Computed values

Within r2SCAN+rVV10, tetragonal BaTe₃(001)/monoclinic NdS₂(100) is found to have a work of separation (WoS) of 0.32 J/m², a shortest nearest-neighbor distance across the interface of 3.41 angstrom and an interface dipole potential of -0.47 eV.

Within r2SCAN+rVV10, monoclinic InGa₃N₄(010) [wurtzite (11-20)]/Ruddlesden-Popper Ca₃Ti₂O₇(100), fit 2 is found to have a work of separation (WoS) of 2.37 J/m², a shortest nearest-neighbor distance across the interface of 2.02 angstrom and an interface dipole potential of 3.21 eV.

Within r2SCAN+rVV10, cubic TiW(110) [bcc (110)]/orthorhombic BaZnF₄(110) (remark: this method failed a lab check: work of separation) is found to have a work of separation (WoS) of 1.80 J/m².

P-3m1 PdTe2(0001) on P-1 HfZrO4(101) [baddeleyite (-101)] was studied in r2SCAN+rVV10 (remark: this method failed a lab check: work of separation), where its work of separation (WoS) equals 0.51 J/m².

Within r2SCAN+rVV10, Pnma MoO3(100) on Fm-3m TmN(100) is found to have a work of separation (WoS) of 1.11 J/m², a shortest nearest-neighbor distance across the interface of 2.32 angstrom and an interface dipole potential of 3.32 eV.

Within r2SCAN+rVV10, cubic CdS(110)/trigonal TiS₂(0001) is found to have a work of separation (WoS) of 0.27 J/m², a shortest nearest-neighbor distance across the interface of 2.96 angstrom and an interface dipole potential of -0.01 eV.

Within r2SCAN+rVV10, Im-3m V(100) on Fm-3m TiC(100) is found to have a work of separation (WoS) of 4.90 J/m², a shortest nearest-neighbor distance across the interface of 1.98 angstrom and a work function difference (V minus TiC) of -0.748 eV.

Within r2SCAN+rVV10, delafossite PtCoO₂(112̄0)/rutile CoF₂(100) (remark: this method failed a lab check: work of separation) is found to have a work of separation (WoS) of 1.80 J/m².

cubic GaN(110)/orthorhombic Sb₂S₃(100) was studied in r2SCAN+rVV10, where its work of separation (WoS) equals 0.53 J/m², its shortest nearest-neighbor distance across the interface equals 2.23 angstrom and its interface dipole potential equals 0.28 eV.

P-6m2 WN(10-10) on R-3c Al2O3(11-23), fit 4 was studied in r2SCAN+rVV10 (remark: this method failed a lab check: work of separation), where its work of separation (WoS) equals 0.935 J/m².

Within r2SCAN+rVV10, hexagonal WN(101̄2)/cubic ZnSe(100) (remark: this method failed a lab check: work of separation) is found to have a work of separation (WoS) of 2.55 J/m².

Within r2SCAN+rVV10, monoclinic SrNb₂O₆(011)/tetragonal SrS₂(100) is found to have a work of separation (WoS) of 0.816 J/m², a shortest nearest-neighbor distance across the interface of 2.59 angstrom and an interface dipole potential of -1.94 eV.

R-3m PdCoO2(0001) on Im-3m V(110), fit 4 was studied in r2SCAN+rVV10, where its work of separation (WoS) equals 6.74 J/m², its shortest nearest-neighbor distance across the interface equals 2.48 angstrom and its work function difference (PdCoO₂ minus V) equals -0.505 eV.

tetragonal ZnSiAs₂(100)/spinel MgIn₂S₄(100) was studied in r2SCAN+rVV10, where its work of separation (WoS) equals 0.801 J/m², its shortest nearest-neighbor distance across the interface equals 2.26 angstrom and its interface dipole potential equals -0.262 eV.

cubic Co₂MnSi(110)/cubic FeCo(110) was studied in r2SCAN+rVV10, where its work of separation (WoS) equals 5.05 J/m², its shortest nearest-neighbor distance across the interface equals 2.42 angstrom and its work function difference (Co₂MnSi minus FeCo) equals -0.26 eV.

orthorhombic Pd₂B(010)/cubic GaSb(110) was studied in r2SCAN+rVV10 (remark: this method failed a lab check: work of separation), where its work of separation (WoS) equals 1.49 J/m².

anti-Ruddlesden–Popper Ca₄Bi₂O(001)/rhombohedral MgAl₂Se₄(0001), fit 2 was studied in r2SCAN+rVV10, where its work of separation (WoS) equals 0.245 J/m², its shortest nearest-neighbor distance across the interface equals 3.46 angstrom and its interface dipole potential equals 0.169 eV.

Within r2SCAN+rVV10, Pt-ended PtCoO₂(0001) (delafossite structure) with an Ir(001) overlayer is found to have an interfacial cleavage energy of 6.03 J/m², a work of adhesion Wad (at most 2γ_metal) of 6.03 J/m², a Young's contact angle of 46 deg and an equilibrium interface separation deq of 2.20 angstrom.

Within r2SCAN+rVV10, Pm-3m MgAu(111) on Fm-3m Th(111) is found to have a work of separation (WoS) of 2.37 J/m², a shortest nearest-neighbor distance across the interface of 2.92 angstrom and a work function difference (MgAu minus Th) of 0.73 eV.

hexagonal Mg(101̄1)/cubic Pr₂O₃(110) was studied in r2SCAN+rVV10 (remark: this method failed a lab check: work of separation), where its work of separation (WoS) equals 1.13 J/m².

Cmc21 Sr2Nb2O7(010) on Pnma YScO3(001) was studied in r2SCAN+rVV10, where its work of separation (WoS) equals 1.35 J/m², its shortest nearest-neighbor distance across the interface equals 2.36 angstrom and its interface dipole potential equals -0.931 eV.

Within r2SCAN+rVV10, CaO(001) (rock salt structure) with a W(110) overlayer (remark: this method failed a lab check: a work of adhesion's change between two substrates) is found to have an interfacial cleavage energy of 1.12 J/m², a work of adhesion Wad (at most 2γ_metal) of 1.12 J/m² and a Young's contact angle of 136 deg.

SiO₂(100) (rutile structure) with a Co(0001) overlayer was studied in r2SCAN+rVV10 (remark: this method failed a lab check: a work of adhesion's change between two substrates), where its interfacial cleavage energy equals 0.57 J/m², its work of adhesion Wad (at most 2γ_metal) equals 0.57 J/m² and its Young's contact angle equals 141 deg. In experiments on Co on SiO2, the work of adhesion is 0.901 J/m² (1803 K, liquid metal, in Ar, sessile drop).

Within r2SCAN+rVV10, hexagonal TaS₂(0001)/orthorhombic GaO₂H(100) (remark: this method failed a lab check: work of separation) is found to have a work of separation (WoS) of 0.295 J/m².

Within r2SCAN+rVV10, AlN(112̄0) (wurtzite structure) with a Ce(111) overlayer (remark: this method failed its lab check) is found to have an interfacial cleavage energy of 2.44 J/m², a work of adhesion Wad (at most 2γ_metal) of 2.44 J/m² and a Young's contact angle of 46 deg.

Within r2SCAN+rVV10, monoclinic Ga₄GeO₈(001)/cubic PbS(100) is found to have a work of separation (WoS) of 0.47 J/m², a shortest nearest-neighbor distance across the interface of 2.82 angstrom and an interface dipole potential of 0.48 eV.

Within r2SCAN+rVV10, hexagonal Nb₅N₆(101̄2)/hexagonal WC(112̄0) is found to have a work of separation (WoS) of 3.24 J/m², a shortest nearest-neighbor distance across the interface of 2.04 angstrom and a work function difference (Nb₅N₆ minus WC) of -1.32 eV.

Within r2SCAN+rVV10, orthorhombic Co₂Si(100)/monoclinic As₂Te₃(201) (remark: this method failed a lab check: work of separation) is found to have a work of separation (WoS) of 2.95 J/m².

Within r2SCAN+rVV10, HfO₂(101) (tetragonal zirconia structure) with a Cu(001) overlayer (remark: this method failed a lab check: a work of adhesion's change between two substrates) is found to have an interfacial cleavage energy of 1.08 J/m², a work of adhesion Wad (at most 2γ_metal) of 1.08 J/m² and a Young's contact angle of 118 deg.

cubic GaAs(110)/cubic NaBr(100) was studied in r2SCAN+rVV10, where its work of separation (WoS) equals 0.184 J/m², its shortest nearest-neighbor distance across the interface equals 2.94 angstrom and its interface dipole potential equals 0.547 eV.

Sr-ended SrHfO₃(101) (orthorhombic perovskite structure) with an Ir(111) overlayer was studied in r2SCAN+rVV10 (remark: this method failed a lab check: a work of adhesion's change between two substrates), where its interfacial cleavage energy equals 1.02 J/m², its work of adhesion Wad (at most 2γ_metal) equals 1.02 J/m² and its Young's contact angle equals 130 deg.

RuAl(110) on Re-ended ReB2(0001) (rhenium diboride structure) was studied in r2SCAN+rVV10, where its interfacial cleavage energy equals 4.92 J/m², its work of adhesion Wad (at most 2γ_metal) equals 4.92 J/m², its Young's contact angle equals 35 deg and its equilibrium interface separation deq equals 2.25 angstrom.